Simulation summary

| Formula | Space group | Case | Functional | Result |
|---|---|---|---|---|
| rhombohedral ordered InTe₀.₅Se₀.₅ | R3m | isolated sheet, 1-layer-thick film | r2SCAN+D3(BJ) | cleavage energy 0.25 J/m² |
| monoclinic GaTe | C2/m | sheet, 1 layer | MACE-MPA-0+D3(BJ) (machine-learned potential) | cleavage energy 0.33 J/m² |
| Cu3TaTe4 | P-43m | - | HSE06, on r2SCAN's cells | rate of change of the HSE06 band gap with pressure -54.1 meV per GPa |
| tetragonal ordered CuI₀.₅Cl₀.₅ | P-4m2 | - | r2SCAN+rVV10 | D_calc 5.30 g/cm^3; cohesive energy Ec 3.11 eV atom⁻¹ |